Computed values

TmPO4 (I41/amd); HSE06+D3 (remark: the highest of several in any direction); LO phonon at Γ 1228 cm⁻¹
ZnIr5 (P4/mmm); DFT (r2SCAN); elastic constant (C11) 597 GPa; elastic constant (C12) 153 GPa; elastic constant (C13) 209 GPa; elastic constant (C33) 417 GPa; elastic constant (C44) 152 GPa; elastic constant (C66) 160 GPa
MnCrB2 (Amm2); DFT (r2SCAN); shear modulus 214 GPa; Young's modulus 504 GPa
C16H14N6O (P-1); r2SCAN+rVV10; formation energy 0.03 eV per atom
Sn2SrTe3 (P-3m1); r2SCAN+rVV10 shifted to the HSE06 gap; refractive index at long wavelengths 3.92; electronic permittivity 15.4; refractive index at 589 nm 5.55; birefringence at long wavelengths 0.266; birefringence at 589 nm 0.580; onset of direct absorption at 1 per μm 1.32 eV
MgCa3Te4O16 (C2); DD-PBE0; theoretical band gap 4.39 eV
RuIr3 (P63/mmc), Cr substituting for Ru, 1 in 6; hybrid DFT (HSE06); density of states within about 0.4 eV of the Fermi level 0.849 states/eV per atom
CuY2Ge4O12 (P-1); r2SCAN+U; magnetisation 0.046 T